Simulation summary

At the SevenNet-l3i5 (machine-learned potential) level, GeMgO3 ilmenite shows a cell volume (hexagonal axes, Z = 6) of 302.7 Å³. According to r2SCAN+rVV10, AsPb in P-3m1, no. 164 has a unit cell volume of 118.8 Å³, a number of atoms in the cell of 4 and a volume per atom of 29.69 Å³. According to DFT (PBE), argutite (GeO2) has a unit cell volume of 58.62 Å³, a number of formula units Z of 2 and a volume per atom of 9.769 Å³. At the r2SCAN+SOC level, HfN3NbV in Cm, no. 8 shows a volume of the unit cell of 125.9 Å³, a number of atoms in the cell of 12 and a volume per atom of 10.49 Å³. According to PET-MAD-S 1.6 (machine-learned potential), WS3 in Pm-3m has a unit cell volume (4 atoms) of 101.4 Å³. At the DFT (PBE) level, MnTaZn in Ama2, no. 40 shows a unit cell volume (24 atoms) of 338.6 Å³ and a volume per atom of 14.11 Å³. At the DFT (r2SCAN) level, Fe5MnSi2 in P-4m2 (remark: doubtful: it relaxed to a cell whose proportions differ from the given one's by over 8%) shows a cell volume V (Z = 1) of 91.93 Å³. At the DFT (LDA) level, Pt2RbSe3 in R-3m, no. 166 shows a cell volume V (hexagonal axes, 36 atoms) of 914.9 Å³ and a volume per atom of 25.41 Å³. At the SevenNet-l3i5+D3(BJ) (machine-learned potential) level, CaO3P in R-3, no. 148 shows a unit-cell volume (hexagonal axes, Z = 6) of 304.5 Å³. At the PBE+U level, BaV2Ta2O9 in Cmc21 shows a conventional cell volume of 791.3 Å³, a number of atoms in the cell of 56 and a volume per atom of 14.13 Å³. At the DFT (LDA) level, Cu2SeTe in P-6m2, no. 187 shows a conventional cell volume of 71.79 Å³ and a number of atoms in the cell of 4. At the r2SCAN+rVV10 level, AgAl4Ni7Ti4 in P-43m, no. 215 shows a unit cell volume (Z = 1) of 206.1 Å³.